{"formula": "K2Zn2TeO6", "sg": "C2/m", "xc": "r2SCAN", "quadrupole coupling size (Zn) [MHz]": 10.9, "highest NQR line (Zn) [MHz]": 3.19, "field gradient Vzz (Te) [×10²¹ V/m²]": 2.76, "field gradient's asymmetry (Te)": 0.61}
{"formula": "La-Mg-Zn compound LaMgZn11", "sg": "C2/m, #12", "xc": "r2SCAN", "quadrupole coupling size (Mg) [MHz]": 3.13, "highest NQR line (Mg) [MHz]": 0.930}
{"formula": "Sc-Zr-Ru-Zn compound ScZrRuZn", "sg": "P4mm, #99", "xc": "r2SCAN", "quadrupole coupling size (Zr) [MHz]": 3.80, "highest NQR line (Zr) [MHz]": 1.14, "field gradient Vzz (Ru) [×10²¹ V/m²]": 1.57, "field gradient's asymmetry (Ru)": 0.00, "quadrupole coupling size (Ru) [MHz]": 17.4, "highest NQR line (Ru) [MHz]": 5.23}
{"formula": "KCsGeTe3", "sg": "P-1, #2", "xc": "r2SCAN+rVV10", "quadrupole coupling size (K) [MHz]": 0.635, "highest NQR line (K) [MHz]": 0.356, "field gradient Vzz (Ge) [×10²¹ V/m²]": 6.63, "field gradient's asymmetry (Ge)": 0.99, "quadrupole coupling size (Ge) [MHz]": 31.4, "highest NQR line (Ge) [MHz]": 4.80}
{"formula": "TiV2Al2", "sg": "P4/mbm", "xc": "r2SCAN", "quadrupole coupling size (V) [MHz]": 5.00, "highest NQR line (V) [MHz]": 1.07, "field gradient Vzz (Al) [×10²¹ V/m²]": 1.51, "field gradient's asymmetry (Al)": 0.26, "quadrupole coupling size (Al) [MHz]": 5.34, "highest NQR line (Al) [MHz]": 1.58}
{"formula": "BiSbS3", "sg": "Pnma, #62", "xc": "r2SCAN+rVV10", "quadrupole coupling size (Sb) [MHz]": 297, "highest NQR line (Sb) [MHz]": 89.2}
{"formula": "CaS2", "sg": "I4/mcm", "xc": "r2SCAN", "quadrupole coupling size (S) [MHz]": 43.8, "highest NQR line (S) [MHz]": 21.9}
{"formula": "strontium mercury zinc fluoride (SrHgZnF6)", "sg": "P-31c, #163", "xc": "r2SCAN", "quadrupole coupling size (Zn) [MHz]": 2.10, "highest NQR line (Zn) [MHz]": 0.629, "field gradient Vzz (F) [×10²¹ V/m²]": -6.32, "field gradient's asymmetry (F)": 0.37}
{"formula": "strontium bismuth copper selenide (SrBiCuSe3)", "sg": "P21/m, #11", "xc": "r2SCAN+rVV10", "quadrupole coupling size (Bi) [MHz]": 127, "highest NQR line (Bi) [MHz]": 21.0, "field gradient Vzz (Cu) [×10²¹ V/m²]": 2.07, "field gradient's asymmetry (Cu)": 0.17, "quadrupole coupling size (Cu) [MHz]": 11.0, "highest NQR line (Cu) [MHz]": 5.53}
{"formula": "LaAu3Zn2", "sg": "Cmcm", "xc": "r2SCAN", "quadrupole coupling size (Zn) [MHz]": 7.42, "highest NQR line (Zn) [MHz]": 2.06}
{"formula": "zirconium ruthenium arsenide (ZrRuAs)", "sg": "P-62m, #189", "xc": "r2SCAN", "quadrupole coupling size (Ru) [MHz]": 44.6, "highest NQR line (Ru) [MHz]": 12.3}
{"formula": "HfTi2B6", "sg": "P6/mmm", "xc": "r2SCAN", "quadrupole coupling size (Ti) [MHz]": 14.6, "highest NQR line (Ti) [MHz]": 3.12, "field gradient Vzz (B) [×10²¹ V/m²]": -0.32, "field gradient's asymmetry (B)": 0.54, "quadrupole coupling size (B) [MHz]": 0.312, "highest NQR line (B) [MHz]": 0.164}
{"formula": "BiSrO2Br", "sg": "Cmcm, #63", "xc": "r2SCAN", "quadrupole coupling size (Bi) [MHz]": 379, "highest NQR line (Bi) [MHz]": 62.6, "field gradient Vzz (O) [×10²¹ V/m²]": 5.52, "field gradient's asymmetry (O)": 0.82, "quadrupole coupling size (O) [MHz]": 3.42, "highest NQR line (O) [MHz]": 0.931}
{"formula": "Na2AlCO7P", "sg": "P21/m, #11", "xc": "r2SCAN", "quadrupole coupling size (Al) [MHz]": 2.11, "highest NQR line (Al) [MHz]": 0.575, "field gradient Vzz (C) [×10²¹ V/m²]": 2.96, "field gradient's asymmetry (C)": 0.35, "field gradient Vzz (P) [×10²¹ V/m²]": -1.80, "field gradient's asymmetry (P)": 0.09}
{"formula": "Rb5O2Cl", "sg": "I4/mcm, #140", "xc": "r2SCAN+rVV10", "quadrupole coupling size (Cl) [MHz]": 1.49, "highest NQR line (Cl) [MHz]": 0.745}
{"formula": "lutetium iron germanide (LuFe4Ge2)", "sg": "Pnnm, #58", "xc": "r2SCAN", "quadrupole coupling size (Ge) [MHz]": 11.1, "highest NQR line (Ge) [MHz]": 1.79}
{"formula": "Nb-V-Mo compound NbV5Mo2", "sg": "I4/mmm, #139", "xc": "r2SCAN", "quadrupole coupling size (Mo) [MHz]": 0.400, "highest NQR line (Mo) [MHz]": 0.114}
{"formula": "ordered Cs1.5K0.5O3", "sg": "R-3c, #167", "xc": "r2SCAN", "quadrupole coupling size (K) [MHz]": 1.23, "highest NQR line (K) [MHz]": 0.617, "field gradient Vzz (O) [×10²¹ V/m²]": 24.9, "field gradient's asymmetry (O)": 0.66, "quadrupole coupling size (O) [MHz]": 15.4, "highest NQR line (O) [MHz]": 4.32}
{"formula": "Y8Ge3SbTe4", "sg": "R-3m, #166", "xc": "r2SCAN+rVV10", "quadrupole coupling size (Sb) [MHz]": 19.8, "highest NQR line (Sb) [MHz]": 5.93}
{"formula": "NiSbF", "sg": "Pmn21, #31", "xc": "r2SCAN", "quadrupole coupling size (Sb) [MHz]": 433, "highest NQR line (Sb) [MHz]": 126, "field gradient Vzz (F) [×10²¹ V/m²]": -9.09, "field gradient's asymmetry (F)": 0.32}
{"formula": "barium indium germanide (Ba2InGe)", "sg": "P21/m, #11", "xc": "r2SCAN", "quadrupole coupling size (Ge) [MHz]": 26.9, "highest NQR line (Ge) [MHz]": 4.41}
{"formula": "Ca-Ni-Ga compound Ca2Ni2Ga3", "sg": "C2/m, #12", "xc": "r2SCAN", "quadrupole coupling size (Ni) [MHz]": 11.6, "highest NQR line (Ni) [MHz]": 6.60}
{"formula": "Na3Sc2InS6", "sg": "C2/m", "xc": "r2SCAN", "quadrupole coupling size (In) [MHz]": 6.26, "highest NQR line (In) [MHz]": 1.04}
{"formula": "CsMoO(P2O7)", "sg": "P21/c", "xc": "r2SCAN+U", "quadrupole coupling size (Mo) [MHz]": 2.81, "highest NQR line (Mo) [MHz]": 0.802}
{"formula": "Sc-Pt-Zn-Ga compound ScPt2Zn2Ga2", "sg": "R-3m, #166", "xc": "r2SCAN", "quadrupole coupling size (Zn) [MHz]": 20.0, "highest NQR line (Zn) [MHz]": 6.01, "field gradient Vzz (Ga) [×10²¹ V/m²]": -6.63, "field gradient's asymmetry (Ga)": 0.00, "quadrupole coupling size (Ga) [MHz]": 27.4, "highest NQR line (Ga) [MHz]": 13.7}
{"formula": "La-Ru-Pd-Ga compound LaRu2PdGa4", "sg": "R-3m, #166", "xc": "r2SCAN", "quadrupole coupling size (Ru) [MHz]": 6.53, "highest NQR line (Ru) [MHz]": 1.96, "field gradient Vzz (Pd) [×10²¹ V/m²]": -0.54, "field gradient's asymmetry (Pd)": 0.00, "quadrupole coupling size (Pd) [MHz]": 8.63, "highest NQR line (Pd) [MHz]": 2.59}
{"formula": "Bi2AsS", "sg": "R-3m, #166", "xc": "r2SCAN+rVV10", "quadrupole coupling size (As) [MHz]": 42.1, "highest NQR line (As) [MHz]": 21.1, "field gradient Vzz (S) [×10²¹ V/m²]": 2.97, "field gradient's asymmetry (S)": 0.00, "quadrupole coupling size (S) [MHz]": 4.98, "highest NQR line (S) [MHz]": 2.49}
{"formula": "hafnium manganese arsenide (HfMnAs)", "sg": "Pnma, #62", "xc": "r2SCAN", "quadrupole coupling size (Mn) [MHz]": 17.9, "highest NQR line (Mn) [MHz]": 5.01, "field gradient Vzz (As) [×10²¹ V/m²]": -3.63, "field gradient's asymmetry (As)": 0.96, "quadrupole coupling size (As) [MHz]": 27.3, "highest NQR line (As) [MHz]": 15.6}
{"formula": "La-Ta-Ru compound LaTa2Ru3", "sg": "P4/mmm, #123", "xc": "r2SCAN", "quadrupole coupling size (Ta) [MHz]": 564, "highest NQR line (Ta) [MHz]": 121}
{"formula": "Cs2SnAs2O6", "sg": "P-3m1", "xc": "r2SCAN", "quadrupole coupling size (O) [MHz]": 5.63, "highest NQR line (O) [MHz]": 1.54}
{"formula": "barium zirconium zinc arsenide (BaZrZnAs3)", "sg": "P21/m, #11", "xc": "r2SCAN+rVV10", "quadrupole coupling size (Zr) [MHz]": 16.1, "highest NQR line (Zr) [MHz]": 4.66, "field gradient Vzz (Zn) [×10²¹ V/m²]": 1.96, "field gradient's asymmetry (Zn)": 0.50, "quadrupole coupling size (Zn) [MHz]": 5.78, "highest NQR line (Zn) [MHz]": 1.66}
{"formula": "ZrGeTeSe3", "sg": "Cmc21, #36", "xc": "r2SCAN+rVV10", "quadrupole coupling size (Ge) [MHz]": 60.2, "highest NQR line (Ge) [MHz]": 10.0, "field gradient Vzz (Te) [×10²¹ V/m²]": 64.0, "field gradient's asymmetry (Te)": 0.02}